According to DFT-r2SCAN, zabuyelite (Li₂CO₃) [C2/c] has a mass per unit volume of 2.12 g/cm^3, a decomposition energy (negative if stable) of -230 meV atom⁻¹ and an atomization energy per atom of 5.24 eV per atom. When Li2CO3 (C2/c) is measured, the density is 2.11 g/cm³ (273 K).
At the DFT-r2SCAN level, C1 Na1 O1 P1 [R3m] shows a mass per unit volume of 1.682 g/cm^3.
At the r²SCAN with the coupling to phonons level, CaF2-type PtGa₂ shows a linear specific heat coefficient at the r2SCAN level of 4.24 mJ/(mol K²).
According to DFT-PBEsol, AlB2-type TiB₂ has a mean density of states in a window of roughly ±0.2 eV centred on EF of 0.126 states/eV per atom, an isotropically averaged Drude plasma energy of 3.625 eV, an intraband plasma frequency ωp (E ∥ ab) of 3.720 eV, an intraband plasma frequency ωp (E ∥ c) of 3.428 eV, a mean ρ0 × λ over crystal directions of 22.51 10⁻¹⁶ Ω m² and a (ρλ)_ab of 20.85 10⁻¹⁶ Ω m².
According to DFT-PBEsol, Al2 Be2 S5 [C2] has a clamped-ion dielectric permittivity ε(∞) of 5.37, a frequency of the lowest Γ-point optical mode of 149 cm^-1, a highest Γ-point phonon frequency including LO–TO splitting of 622 cm^-1 and a mean wavenumber of the polar vibrational modes of 347 cm^-1.
At the DFT-HSE06 level, I1 N1 Zr1 [P3̄m1] shows a calculated Eg (direct) of 2.77 eV.
According to r²SCAN+rVV10, Be1 Ge1 Te4 Tl2 [I4̄2m] has a mass per unit volume of 7.04 g/cm^3, a decomposition energy (negative if stable) of 19 meV atom⁻¹ and an atomization energy per atom of 3.12 eV per atom.
According to DFT (LDA), Cl7 F1 Sr4 [P4̄3m] has a cell volume per atom of 24.9 Å³/atom.